According to r2SCAN+U, monoclinic O$_{8}$SnV$_{3}$ in Cm has a V$_{zz}$(Sn) of 9.08 ×10²¹ V/m² and an electric field gradient asymmetry η at the tin nucleus of 0.25.

At the r2SCAN+rVV10 level, tetragonal CuGaHg$_{2}$Se$_{4}$ in I$\bar{4}$2m shows a V$_{zz}$(Cu) of 1.80 ×10²¹ V/m², an electric field gradient asymmetry η at the copper nucleus of 0.00, a Cu quadrupolar coupling constant C$_{Q}$ (absolute value) of 9.58 MHz, a maximum copper nuclear quadrupole resonance (NQR) frequency of 4.79 MHz, a V$_{zz}$(Ga) of 1.47 ×10²¹ V/m² and an electric field gradient asymmetry η at the gallium nucleus of 0.00.

According to DFT (r2SCAN), hexagonal AsC$_{2}$GeMn$_{4}$ in P$\bar{6}$m2 has a V$_{zz}$(As) of -9.05 ×10²¹ V/m², an electric field gradient asymmetry η at the arsenic nucleus of 0.00, an As quadrupolar coupling constant C$_{Q}$ (absolute value) of 68.0 MHz and a maximum arsenic nuclear quadrupole resonance (NQR) frequency of 34.0 MHz.

According to DFT (r2SCAN), orthorhombic GaHoPd in Pnma has a V$_{zz}$(Pd) of 11.4 ×10²¹ V/m², an electric field gradient asymmetry η at the palladium nucleus of 0.28, a Pd quadrupolar coupling constant C$_{Q}$ (absolute value) of 183 MHz, a maximum palladium nuclear quadrupole resonance (NQR) frequency of 54.0 MHz, a V$_{zz}$(Ga) of 7.39 ×10²¹ V/m² and an electric field gradient asymmetry η at the gallium nucleus of 0.14.

At the DFT (r2SCAN) level, orthorhombic gadolinium tungstate in Pbcn shows a V$_{zz}$(Gd) of 4.31 ×10²¹ V/m², an electric field gradient asymmetry η at the gadolinium nucleus of 0.28, a Gd quadrupolar coupling constant C$_{Q}$ (absolute value) of 132 MHz and a maximum gadolinium nuclear quadrupole resonance (NQR) frequency of 67.0 MHz.

According to DFT (r2SCAN), orthorhombic barium tetrafluorostannate in Amm2 has a V$_{zz}$(F) of 5.19 ×10²¹ V/m² and an electric field gradient asymmetry η at the fluorine nucleus of 0.50.

According to DFT (r2SCAN), orthorhombic Ag$_{2}$Cl$_{4}$CuLi in Pmn2$_{1}$ has a V$_{zz}$(Cu) of -0.62 ×10²¹ V/m², an electric field gradient asymmetry η at the copper nucleus of 0.51, a Cu quadrupolar coupling constant C$_{Q}$ (absolute value) of 3.32 MHz and a maximum copper nuclear quadrupole resonance (NQR) frequency of 1.73 MHz.

According to r2SCAN+U, trigonal Ba$_{3}$IrNiO$_{9}$Ru in P$\bar{3}$m1 has a V$_{zz}$(Ru) of -0.93 ×10²¹ V/m², an electric field gradient asymmetry η at the ruthenium nucleus of 0.00, a Ru quadrupolar coupling constant C$_{Q}$ (absolute value) of 10.4 MHz and a maximum ruthenium nuclear quadrupole resonance (NQR) frequency of 3.12 MHz.